[r2SCAN] potassium iron chromium sulfide (KFe5CrS7) (Cm): ρ = 3.64 g/cc, energy relative to competing phases = 79 meV per atom, cohesive energy (E_coh) = 4.15 eV/atom
[r2SCAN] Na5CoO4F2 (P-1): ρ = 2.96 g/cc, energy relative to competing phases = 42 meV per atom, cohesive energy (E_coh) = 3.82 eV/atom
[r²SCAN+rVV10] potassium tungsten chloride (K2WCl6) (I4/mmm): ρ = 3.40 g/cc, energy relative to competing phases = -24 meV per atom, cohesive energy (E_coh) = 3.70 eV/atom
[r2SCAN] HfRe intermetallic (Pm-3m): ρ = 17.45 g/cc, energy relative to competing phases = 20 meV per atom, cohesive energy (E_coh) = 7.29 eV/atom, total DOS at the Fermi energy = 0.66 per eV per atom
[r²SCAN+rVV10] Cs2TcI6 (P-3m1): ρ = 5.05 g/cc, energy relative to competing phases = 37 meV per atom, cohesive energy (E_coh) = 2.84 eV/atom
[r²SCAN+D4] sphalerite-type CdSe: ρ = 5.57 g/cc, energy relative to competing phases = -395 meV per atom [measured: density 5.66 g/cm³ (zinc blende)]
[r2SCAN] CsSbO2 (C2/c): ρ = 4.94 g/cc, energy relative to competing phases = -37 meV per atom, cohesive energy (E_coh) = 3.86 eV/atom
[r2SCAN] MgTiF6 (R-3): ρ = 2.93 g/cc, energy relative to competing phases = -63 meV per atom, cohesive energy (E_coh) = 5.22 eV/atom
[r2SCAN] double perovskite Cs2AgInF6: ρ = 5.39 g/cc, energy relative to competing phases = -24 meV per atom, cohesive energy (E_coh) = 3.83 eV/atom
[r2SCAN] ScPt2InAl intermetallic (P42/mnm): ρ = 10.81 g/cc, energy relative to competing phases = 183 meV per atom, cohesive energy (E_coh) = 5.17 eV/atom, total DOS at the Fermi energy = 0.56 per eV per atom
[PBEsol] ScGaN2 (Cm): ρ = 4.790 g/cc, mean nearest-neighbour (NN) spacing = 1.975 Å, length of lattice vector a = 11.32 Å, unit-cell edge length b = 3.375 Å, lattice constant c = 6.092 Å, interaxial angle β in the conventional cell = 121.8 deg
[r2SCAN] manganese iron cobalt silicide (MnFeCoSi) (P42/mmc): ρ = 7.62 g/cc, energy relative to competing phases = 74 meV per atom, cohesive energy (E_coh) = 4.63 eV/atom, total DOS at the Fermi energy = 0.33 per eV per atom
[r²SCAN+rVV10] lithium molybdenum silver boride (Li2MoAgB4) (P-6m2): ρ = 5.12 g/cc, cohesive energy (E_coh) = 5.00 eV/atom, total DOS at the Fermi energy = 0.238 per eV per atom
[r2SCAN] BaAuBO3 (P21/m): ρ = 6.86 g/cc, energy relative to competing phases = 20 meV per atom, cohesive energy (E_coh) = 5.60 eV/atom
[r2SCAN] BiGeOsO6 (P312): ρ = 8.38 g/cc, energy relative to competing phases = 16 meV per atom, cohesive energy (E_coh) = 4.89 eV/atom
[r²SCAN+rVV10] Ba3Au2Bi2 intermetallic (R3m): ρ = 7.85 g/cc, energy relative to competing phases = 131 meV per atom, cohesive energy (E_coh) = 3.63 eV/atom, total DOS at the Fermi energy = 0.09 per eV per atom
[PBEsol] AlAg (R-3m): ρ = 6.909 g/cc, mean nearest-neighbour (NN) spacing = 2.768 Å, length of lattice vector a = 2.920 Å, lattice constant c = 13.17 Å, average nearest-neighbor distance at the 12-coordinate Ag site = 2.844 Å
[r2SCAN] tungsten molybdenum technetium nitride (W3MoTcN3) (P3m1): ρ = 14.31 g/cc, cohesive energy (E_coh) = 6.60 eV/atom, total DOS at the Fermi energy = 0.32 per eV per atom
[r²SCAN+U] B2 MnO: ρ = 5.86 g/cc, energy relative to competing phases = 505 meV per atom [measured: MnO (manganosite, Fm-3m): density 5.46 g/cm³]
[r²SCAN+rVV10] nickel beryllium bismuth telluride (Ni5Be3BiTe) (P4/nmm): ρ = 8.06 g/cc, cohesive energy (E_coh) = 4.40 eV/atom, total DOS at the Fermi energy = 0.41 per eV per atom
[r2SCAN] Zr3BeC3 (R3m): ρ = 6.31 g/cc, cohesive energy (E_coh) = 7.09 eV/atom, total DOS at the Fermi energy = 0.139 per eV per atom
[r²SCAN+rVV10] rubidium technetium iodide (Rb2TcI6) (Fm-3m): ρ = 4.80 g/cc, energy relative to competing phases = -53 meV per atom, cohesive energy (E_coh) = 2.82 eV/atom
[r2SCAN] potassium lithium aluminum hydride (K2LiAlH6) (Fm-3m): ρ = 1.67 g/cc, energy relative to competing phases = 7 meV per atom, cohesive energy (E_coh) = 2.45 eV/atom [measured: K2LiAlH6 (R-3m): density 1.571 g/cm³]
[r2SCAN] TlV2NSe2 (P4/mmm): ρ = 6.85 g/cc, energy relative to competing phases = 71 meV per atom, cohesive energy (E_coh) = 4.46 eV/atom, total DOS at the Fermi energy = 0.35 per eV per atom